DFT results

hafnium germanate (HfGeO4) (space group I41/a, no. 88), compare: mixture by PBEsol against the same mixture relaxed again → PBEsol energy relative to the mixture of competing phases -11 meV atom⁻¹